First-principles data

Q: What does DFT (r2SCAN) give for Cu₄AuZn₅ (#123)?
A: The unscreened Drude plasma frequency ħω_p is 8.62 eV, the smallest eigenvalue of the unscreened plasma frequency tensor is 7.99 eV, the energy of the lowest plasmon mode is 12.97 eV, the localised surface plasmon Q factor (−ε_1/ε_2) for 633 nm light is 5.9, the solar absorptance α_s (opaque) is 18 % and the fraction of daylight transmitted by a 10-nm-thick film is 56 %.

Task: estimate the r2SCAN+rVV10 result for TlIn₂(BO₃)₃ (#15).
Answer: DOS effective mass of electrons m_de 0.51 m0, DOS effective mass m_d* for holes 5.80 m0, minimum CB to CB+1 separation ΔE_min around the CBM 0.79 eV, lightest principal electron mass 0.43 m0, largest principal value of the conduction-band effective mass tensor 0.77 m0 and energy separation between the CBM and the opposite-spin conduction band edge 0.00 eV

Q: What does DFT (r2SCAN) give for a dilute Ti solute in TiNb₇Ga₂₄ (#123)?
A: The dopant solution energy is -1.69 eV, the dopant ΔH_sol at saturation is -0.07 eV, the ΔV per solute atom is -1.2 Å3 and the binding energy of the impurity-vacancy pair is -0.06 eV.

Q: What does DFT (r2SCAN) give for LuNi2Ge2 (I4/mmm)?
A: The small-sphere absorption in water over the 400–700 nm range is 20 μm²/μm³ and the small-sphere absorption in water over the 700–1350 nm range is 7.5 μm²/μm³.

Task: estimate the r2SCAN and r2SCAN+rVV10 result for CaCd₂Sb₂ (#164).
Answer: ε(0) 21.9

Task: estimate the DFT (r2SCAN) result for Pd₃Hg (#139).
Answer: product of resistivity and electron mean free path along the least favourable axis 18.1 ×10⁻¹⁶ Ω m²

Q: What does DFT (r2SCAN) give for YMg4Pt (Pmma)?
A: The unscreened Drude plasma frequency ħω_p is 3.84 eV, the smallest eigenvalue of the unscreened plasma frequency tensor is 2.72 eV, the energy of the lowest plasmon mode is 11.17 eV, the localised surface plasmon Q factor (−ε_1/ε_2) for 633 nm light is 0.70, the solar absorptance α_s (opaque) is 32 % and the fraction of daylight transmitted by a 10-nm-thick film is 29 %.

Q: What does r2SCAN with HSE06's shift give for amorphous Ge68Ti22Si10 oxide (remark: a learned potential made the glass)?
A: The calculated Tauc bandgap E_g is 4.901 eV and the refractive index at 633 nm is 1.714.